Task: estimate the VASP (PBE) result for Bi-containing Si(001) at +4% strain in equilibrium with a reservoir of Sb at Δμ = −0.25 eV.
Answer: surface free energy 0.516 J/m2, clearing chemical potential -1.01 eV, distance in μ from phase coexistence 0.62 eV and segregation energy (E_segr) -1.30 eV